First-principles data

| Formula | Space group | System | Theory | Orientationally averaged κph at room temperature from the BTE with a machine-learned force field and an artificial mass for one element [W/(m·K)] | Lattice thermal conductivity along the most conductive direction at room temperature from the Boltzmann transport equation (machine-learned potential, atomic mass of one element changed) [W/(m·K)] | Smallest eigenvalue of κ_lat (MLIP, phonon BTE, T = 300 K, one element's mass altered) [W/(m·K)] | κL,max/κL,min at room temperature with the mass of one element altered (MLIP, BTE) | MLIP-BTE mean phonon thermal conductivity κph at room temperature with no isotopic disorder and the atomic mass of one element replaced [W/(m·K)] | Average phonon linewidth-to-frequency ratio at room temperature from the Boltzmann transport equation using a machine-learned potential with the mass of one element altered [%] |
|---|---|---|---|---|---|---|---|---|---|
| trigonal Y2CO2N2 | P-3m1, #164 | temperature: 300, mass of: Y, mass: 178.5 | Boltzmann equation in PET-MAD, on a structure that the potential relaxed and DFT didn't, with Y's mass set to 178.5 | 8.77 | 9.91 | 6.49 | 1.53 | 8.79 | 2.08 |